Simulation summary

CsAsS3 [Immm] by r²SCAN -> unit cell volume (20 atoms) 649.3 Å³, volume per atom 32.46 Å³
PSOF7 [P1, no. 1] by r²SCAN -> unit cell volume (Z = 1) 160.4 Å³, volume per atom 16.04 Å³
HfTe2 [R-3m, no. 166] by HSE06+D3(BJ) -> unit cell volume (hexagonal axes, 9 atoms) 262.4 Å³, volume per atom 29.16 Å³
LuAc2WO6 [P2_1/c, no. 14] by r²SCAN+U -> unit cell volume (Z = 2) 294.8 Å³
Mg3AlGaO6 [R3m, no. 160] by r²SCAN -> unit cell volume (hexagonal axes) 356.0 Å³, number of atoms in the cell 33, volume per atom 10.79 Å³
HfSnO4 [P-3m1, no. 164] by r²SCAN+D3(BJ) -> unit cell volume 161.9 Å³, number of formula units Z 2
CdGa2O4 [P-42m] by LDA -> unit cell volume 97.42 Å³, number of atoms in the cell 7
LaRh [P6_3/mmc, no. 194] by r²SCAN -> unit cell volume (4 atoms) 99.00 Å³